* Nb (space group Im-3m, no. 229): LAK cell volume V 38.66 Å³, number of atoms in the cell 2
* MnCrTi2 (space group Fm-3m, no. 225): MACE-MPA-0 (machine-learned potential) cell volume V (Z = 4) 214.9 Å³
* ZrVGe (space group P4/nmm): DFT (PBE) cell volume V (6 atoms) 102.1 Å³
* V3Cr2Ga (space group P4/mmm): r2SCAN meta-GGA cell volume V (Z = 1) 79.86 Å³
* BaPd2As4 (space group I4/mmm, no. 139): r2SCAN meta-GGA cell volume V 331.8 Å³, number of formula units Z 2
* ThOS (space group P4/nmm): r2SCAN meta-GGA cell volume V (Z = 2) 107.1 Å³, volume per atom 17.85 Å³
* RhCu (space group P4/nmm, no. 129): TM cell volume V 50.49 Å³, number of formula units Z 2
* Mg2Ga2S2Se3 (space group P-3m1): HSE06+D3 cell volume V (Z = 1) 198.6 Å³, volume per atom 22.07 Å³
* ReCu4In (space group F-43m, no. 216): r2SCAN meta-GGA cell volume V 318.3 Å³, number of atoms in the cell 24
* AuHg2AlS4 (space group I-42m, no. 121): OFR2 cell volume V (16 atoms) 369.3 Å³
* B2AsSb (space group P3m1, no. 156): DFT (PBEsol) cell volume V (Z = 1) 63.02 Å³
* Ba2SnPbO6 (space group Fm-3m): r2SCAN meta-GGA cell volume V 597.1 Å³, number of formula units Z 4
* NaLiNb2O6 (space group R3, no. 146): PET-OMat-S (machine-learned potential) cell volume V (hexagonal axes, 30 atoms) 377.2 Å³
* BaBi2O4 (space group C2/m): r2SCAN+rVV10 cell volume V 528.9 Å³, number of atoms in the cell 28
* BaPbHf2O6 (space group Cm, no. 8): HISS cell volume V 314.3 Å³, number of formula units Z 2, volume per atom 15.71 Å³
* CdTiSeO6 (space group P312, no. 149): DFT (PBEsol) cell volume V (Z = 1) 103.5 Å³, volume per atom 11.50 Å³
* Ba2Ag2SeTeCl2 (space group P4mm, no. 99): HISS+SOC cell volume V 224.8 Å³, number of atoms in the cell 8, volume per atom 28.09 Å³
* TiTaC2 (space group Pmmn, no. 59): MACE-MPA-0 (machine-learned potential) cell volume V 85.31 Å³, number of atoms in the cell 8, volume per atom 10.66 Å³
* PtFe4Ni3 (space group C2, no. 5): DFT (PBEsol) cell volume V (16 atoms) 184.2 Å³
* Mn3PtCo2Sb3 (space group P3m1, no. 156): PET-OMat-S (machine-learned potential) cell volume V 158.8 Å³, number of formula units Z 1
* InGaS2 (space group P3m1, no. 156): PET-OMat-S+D3(BJ) (machine-learned potential) cell volume V 190.3 Å³, number of formula units Z 2
* Ni4InSn6 (space group I-42m): r2SCAN meta-GGA cell volume V 429.1 Å³, number of atoms in the cell 22, volume per atom 19.50 Å³
* Cs2Te3 (space group Cmc2_1, no. 36): MACE-MPA-0 (machine-learned potential) (remark: doubtful: it relaxed to a cell whose proportions differ from the given one's by over 8%) cell volume V (Z = 4) 990.7 Å³
* CsCl-type CsBr: PET-OMat-S (machine-learned potential) cell volume V (2 atoms) 84.83 Å³
* Ta2VN3 (space group P-6, no. 174): DFT (PBEsol) cell volume V 63.29 Å³, number of formula units Z 1
* KSeO4 (space group P-1): OFR2 cell volume V 198.4 Å³, number of formula units Z 2
* Ca2FeAgO6 (space group R-3, no. 148): r2SCAN meta-GGA cell volume V (hexagonal axes) 342.3 Å³, number of formula units Z 3, volume per atom 11.41 Å³
* Lu3Be2Si3 (space group Cmcm): r2SCAN meta-GGA cell volume V 550.7 Å³, number of atoms in the cell 32, volume per atom 17.21 Å³
* Ge2ZrHfO6 (space group Amm2, no. 38): r2SCAN meta-GGA cell volume V 279.1 Å³, number of formula units Z 2, volume per atom 13.96 Å³
* Ta2MoAs6 (space group C222, no. 21): PET-OMAD-S (machine-learned potential) (remark: doubtful: it relaxed to a cell whose proportions differ from the given one's by over 8%) cell volume V (Z = 2) 291.3 Å³
* AuZn3 (space group Pm-3m): PET-OMAD-S (machine-learned potential) cell volume V (4 atoms) 58.09 Å³
* lithium niobate-type TiFeO3: SevenNet-l3i5 (machine-learned potential) (remark: not the ground state) cell volume V (hexagonal axes, 30 atoms) 326.2 Å³